DFT results

[r2SCAN] Pd3HgTlPb [P-6m2]: electrical resistivity of a square nanowire 8 nm wide at 300 K (r2SCAN) = 14.1 μΩ-cm
[r2SCAN] TiP-type HfAs: electrical resistivity of a square nanowire 8 nm wide at 300 K (r2SCAN) = 55.1 μΩ-cm
[r2SCAN] LiMgPdAl [F-43m]: electrical resistivity of a square nanowire 8 nm wide at 300 K (r2SCAN) = 16.0 μΩ-cm
[r2SCAN] tetragonal LaZn2Al2 [I4/mmm]: electrical resistivity of a square nanowire 8 nm wide at 300 K (r2SCAN) = 32.9 μΩ-cm
[r2SCAN] tetragonal LaPd2SiP [I4mm]: electrical resistivity of a square nanowire 8 nm wide at 300 K (r2SCAN) = 25.8 μΩ-cm
[r2SCAN] rhombohedral Pd3TlInS2 [R-3m]: electrical resistivity of a square nanowire 8 nm wide at 300 K (r2SCAN) = 85.9 μΩ-cm
[r2SCAN] rhombohedral LiPdF2 [R-3m]: electrical resistivity of a square nanowire 8 nm wide at 300 K (r2SCAN) = 12.8 μΩ-cm
[r2SCAN] tetragonal NbSiSb [P4/nmm]: electrical resistivity of a square nanowire 8 nm wide at 300 K (r2SCAN) = 68.8 μΩ-cm
[r2SCAN] hexagonal thorium monosulfide [P6_3/mmc]: electrical resistivity of a square nanowire 8 nm wide at 300 K (r2SCAN) = 25.3 μΩ-cm
[r2SCAN] hexagonal SrPdAg4 [P-6m2]: electrical resistivity of a square nanowire 8 nm wide at 300 K (r2SCAN) = 18.2 μΩ-cm
[r2SCAN] hexagonal Sc2PbC [P6_3/mmc]: electrical resistivity of a square nanowire 8 nm wide at 300 K (r2SCAN) = 27.9 μΩ-cm
[r2SCAN] cubic ScPdSn [F-43m]: electrical resistivity of a square nanowire 8 nm wide at 300 K (r2SCAN) = 47.6 μΩ-cm
[r2SCAN] hexagonal ThIrSn [P-62m]: electrical resistivity of a square nanowire 8 nm wide at 300 K (r2SCAN) = 47.5 μΩ-cm
[r2SCAN] tetragonal CsScPd5Te2 [P4/mmm]: electrical resistivity of a square nanowire 8 nm wide at 300 K (r2SCAN) = 46.6 μΩ-cm
[r2SCAN] B2 LuZn [Pm-3m]: electrical resistivity of a square nanowire 8 nm wide at 300 K (r2SCAN) = 30.8 μΩ-cm
[r2SCAN] cubic Ca3Ir4Al4 [I-43m]: electrical resistivity of a square nanowire 8 nm wide at 300 K (r2SCAN) = 102.9 μΩ-cm